Task: estimate the HSE06 + SOC result for holes in SrCl2·2H2O (space group C2/c).
Answer: peak thermoelectric power factor per relaxation time at 300 K 11 ×10¹⁰ W/(m K² s), peak thermoelectric power factor per relaxation time at 600 K 19 ×10¹⁰ W/(m K² s) and peak thermoelectric power factor per relaxation time at 900 K 22 ×10¹⁰ W/(m K² s)

Task: estimate the HSE06 + SOC result for mobile electrons in fluorapatite (calcium fluoride phosphate).
Answer: peak thermoelectric power factor per relaxation time at 300 K 2.9 ×10¹⁰ W/(m K² s), peak thermoelectric power factor per relaxation time at 600 K 8.0 ×10¹⁰ W/(m K² s) and peak thermoelectric power factor per relaxation time at 900 K 14 ×10¹⁰ W/(m K² s)

Task: estimate the r²SCAN + SOC result for mobile electrons in MgSe (magnesium selenide) (space group R3m).
Answer: peak thermoelectric power factor per relaxation time at 300 K 1.9 ×10¹⁰ W/(m K² s), peak thermoelectric power factor per relaxation time at 600 K 5.2 ×10¹⁰ W/(m K² s) and peak thermoelectric power factor per relaxation time at 900 K 9.4 ×10¹⁰ W/(m K² s)

Task: estimate the r²SCAN + SOC result for mobile electrons in Hf2ZrSe6 (space group C2/m) (remark: The undoped crystal's own electrons and holes change the coefficient by 10 μV/K or more up to 10¹⁸ per cm³ at 600 K and up to 10¹⁹ at 900 K, and the second set's often at heavier doping and lower temperature too. Those values hang on the gap, and on giving electrons and holes the same relaxation time. r2SCAN usually makes a gap too narrow. HSE06 gives these bands a gap of 0.77 eV).
Answer: peak thermoelectric power factor per relaxation time at 300 K 16 ×10¹⁰ W/(m K² s), peak thermoelectric power factor per relaxation time at 600 K 41 ×10¹⁰ W/(m K² s) and peak thermoelectric power factor per relaxation time at 900 K 65 ×10¹⁰ W/(m K² s)

Q: What does HSE06 + SOC give for holes in BaAg2GeSeS3 (space group P1)?
A: The peak thermoelectric power factor per relaxation time at 300 K is 2.8 ×10¹⁰ W/(m K² s), the peak thermoelectric power factor per relaxation time at 600 K is 7.8 ×10¹⁰ W/(m K² s) and the peak thermoelectric power factor per relaxation time at 900 K is 14 ×10¹⁰ W/(m K² s).

Q: What does r²SCAN + SOC give for electrons in BeZnGe2As4 (space group I-42m) (remark: The undoped crystal's own electrons and holes change the coefficient by 10 μV/K or more up to 10¹⁸ per cm³ at 300 K, up to 10¹⁹ at 600 K and up to 10¹⁹ at 900 K, and the second set's often at heavier doping and lower temperature too. Those values hang on the gap, and on giving electrons and holes the same relaxation time. r2SCAN can close a real gap. HSE06 gives these bands a gap of 0.37 eV)?
A: The largest ratio of power factor to scattering time at 600 K with a thermopower of at least 100 μV/K in magnitude is 8.5 ×10¹⁰ W/(m K² s) and the largest ratio of power factor to scattering time at 900 K with a thermopower of at least 100 μV/K in magnitude is 20 ×10¹⁰ W/(m K² s).

Q: What does HSE06 + SOC give for electrons in Sn2P2S6 (space group P21/c)?
A: The peak thermoelectric power factor per relaxation time at 300 K is 8.0 ×10¹⁰ W/(m K² s), the peak thermoelectric power factor per relaxation time at 600 K is 18 ×10¹⁰ W/(m K² s) and the peak thermoelectric power factor per relaxation time at 900 K is 28 ×10¹⁰ W/(m K² s).

Q: What does r²SCAN + SOC give for mobile electrons in BaSrCr2O8 (space group R-3) (remark: The electrons are so heavy that they may hop rather than move in bands, which the calculation assumes)?
A: The peak thermoelectric power factor per relaxation time at 300 K is 12 ×10¹⁰ W/(m K² s), the peak thermoelectric power factor per relaxation time at 600 K is 11 ×10¹⁰ W/(m K² s) and the peak thermoelectric power factor per relaxation time at 900 K is 8.9 ×10¹⁰ W/(m K² s).

Q: What does HSE06 + SOC give for holes in MoP2 (molybdenum diphosphide) (space group Cmc2_1)?
A: The peak thermoelectric power factor per relaxation time at 300 K is 0.15 ×10¹⁰ W/(m K² s), the peak thermoelectric power factor per relaxation time at 600 K is 0.71 ×10¹⁰ W/(m K² s) and the peak thermoelectric power factor per relaxation time at 900 K is 1.5 ×10¹⁰ W/(m K² s).

Task: estimate the r²SCAN + SOC result for holes in MgHgTe2 (space group I-42d).
Answer: peak thermoelectric power factor per relaxation time at 300 K 6.5 ×10¹⁰ W/(m K² s), peak thermoelectric power factor per relaxation time at 600 K 19 ×10¹⁰ W/(m K² s) and peak thermoelectric power factor per relaxation time at 900 K 34 ×10¹⁰ W/(m K² s)

Q: What does r²SCAN + SOC give for holes in Zn4Se3S (space group P-43m)?
A: The largest ratio of power factor to scattering time at 300 K with a thermopower of at least 100 μV/K in magnitude is 7.4 ×10¹⁰ W/(m K² s).

Task: estimate the HSE06 + SOC result for holes in SrZrSiO5 (space group C2/c).
Answer: peak thermoelectric power factor per relaxation time at 300 K 31 ×10¹⁰ W/(m K² s), peak thermoelectric power factor per relaxation time at 600 K 40 ×10¹⁰ W/(m K² s) and peak thermoelectric power factor per relaxation time at 900 K 41 ×10¹⁰ W/(m K² s)

Q: What does HSE06 + SOC give for holes in Cd2Ge2AsP3 (space group C2)?
A: The largest ratio of power factor to scattering time at 300 K with a thermopower of at least 100 μV/K in magnitude is 6.8 ×10¹⁰ W/(m K² s) and the largest ratio of power factor to scattering time at 600 K with a thermopower of at least 100 μV/K in magnitude is 32 ×10¹⁰ W/(m K² s).

Task: estimate the HSE06 + SOC result for holes in Mg2B24C (space group P-4n2).
Answer: peak thermoelectric power factor per relaxation time at 300 K 24 ×10¹⁰ W/(m K² s), peak thermoelectric power factor per relaxation time at 600 K 50 ×10¹⁰ W/(m K² s) and peak thermoelectric power factor per relaxation time at 900 K 69 ×10¹⁰ W/(m K² s)

Q: What does r²SCAN + SOC give for mobile electrons in PtAlTaO6 (space group P4_2nm)?
A: The peak thermoelectric power factor per relaxation time at 300 K is 15 ×10¹⁰ W/(m K² s), the peak thermoelectric power factor per relaxation time at 600 K is 38 ×10¹⁰ W/(m K² s) and the peak thermoelectric power factor per relaxation time at 900 K is 57 ×10¹⁰ W/(m K² s).

Task: estimate the HSE06 + SOC result for mobile electrons in Sn2OF5 (space group C2/m).
Answer: peak thermoelectric power factor per relaxation time at 300 K 2.9 ×10¹⁰ W/(m K² s), peak thermoelectric power factor per relaxation time at 600 K 7.9 ×10¹⁰ W/(m K² s) and peak thermoelectric power factor per relaxation time at 900 K 14 ×10¹⁰ W/(m K² s)

Task: estimate the r²SCAN + SOC result for holes in Cd5TeS4 (space group R3m) (remark: The undoped crystal's own electrons and holes change the coefficient by 10 μV/K or more up to 10¹⁹ per cm³ at 300 K, up to 10¹⁹ at 600 K and up to 10²⁰ at 900 K, and the second set's often at heavier doping and lower temperature too. Those values, of which some even have their sign reversed, hang on the gap, and on giving electrons and holes the same relaxation time. r2SCAN can close a real gap. HSE06 gives these bands a gap of 0.31 eV).
Answer: largest ratio of power factor to scattering time at 600 K with a thermopower of at least 100 μV/K in magnitude 3.1 ×10¹⁰ W/(m K² s)

Q: What does HSE06 + SOC give for mobile electrons in La3AsS6 (space group Cmc2_1)?
A: The peak thermoelectric power factor per relaxation time at 300 K is 9.1 ×10¹⁰ W/(m K² s), the peak thermoelectric power factor per relaxation time at 600 K is 14 ×10¹⁰ W/(m K² s) and the peak thermoelectric power factor per relaxation time at 900 K is 15 ×10¹⁰ W/(m K² s).

Q: What does r²SCAN + SOC give for holes in Mg2Si2As3P (space group C2)?
A: The peak thermoelectric power factor per relaxation time at 300 K is 21 ×10¹⁰ W/(m K² s), the peak thermoelectric power factor per relaxation time at 600 K is 46 ×10¹⁰ W/(m K² s) and the peak thermoelectric power factor per relaxation time at 900 K is 59 ×10¹⁰ W/(m K² s).

Task: estimate the HSE06 + SOC result for mobile electrons in Sr5Sn2P6 (space group Pbam).
Answer: largest ratio of power factor to scattering time at 300 K with a thermopower of at least 100 μV/K in magnitude 2.5 ×10¹⁰ W/(m K² s) and largest ratio of power factor to scattering time at 600 K with a thermopower of at least 100 μV/K in magnitude 12 ×10¹⁰ W/(m K² s)

Task: estimate the r²SCAN + SOC result for holes in LaAuO3 (space group Pbcm).
Answer: peak thermoelectric power factor per relaxation time at 300 K 21 ×10¹⁰ W/(m K² s), peak thermoelectric power factor per relaxation time at 600 K 26 ×10¹⁰ W/(m K² s) and peak thermoelectric power factor per relaxation time at 900 K 27 ×10¹⁰ W/(m K² s)

Q: What does HSE06 + SOC give for holes in Ca4MgS5 (space group Immm)?
A: The peak thermoelectric power factor per relaxation time at 300 K is 8.2 ×10¹⁰ W/(m K² s), the peak thermoelectric power factor per relaxation time at 600 K is 23 ×10¹⁰ W/(m K² s) and the peak thermoelectric power factor per relaxation time at 900 K is 38 ×10¹⁰ W/(m K² s).

Q: What does r²SCAN + SOC give for mobile electrons in Mg2ZnF6 (space group Pnnm)?
A: The peak thermoelectric power factor per relaxation time at 600 K is 8.7 ×10¹⁰ W/(m K² s) and the peak thermoelectric power factor per relaxation time at 900 K is 16 ×10¹⁰ W/(m K² s).

Task: estimate the HSE06 + SOC result for holes in Ba3Nb6Si4O26 (space group P-62m) (remark: The holes are so heavy that they may hop rather than move in bands, which the calculation assumes).
Answer: peak thermoelectric power factor per relaxation time at 300 K 13 ×10¹⁰ W/(m K² s), peak thermoelectric power factor per relaxation time at 600 K 13 ×10¹⁰ W/(m K² s) and peak thermoelectric power factor per relaxation time at 900 K 12 ×10¹⁰ W/(m K² s)